Formula	Space group	Functional	Remark	Result
V<sub>2</sub>W<sub>2</sub>S<sub>7</sub>Te	P3m1, No. 156	PBE+D3(BJ)	-	conventional cell volume (12 atoms) 212.1 Å³
NiSeS	Pc, No. 7	r2SCAN+rVV10	-	conventional cell volume (Z = 2) 105.9 Å³
NiPt<sub>12</sub>Re<sub>3</sub>	P4/mmm, No. 123	HSE	doubtful	conventional cell volume 238.9 Å³; number of atoms in the cell 16
InBPSb	Pmm2, No. 25	GGA-PBEsol	-	conventional cell volume 164.0 Å³; number of formula units Z 2; volume per atom 20.50 Å³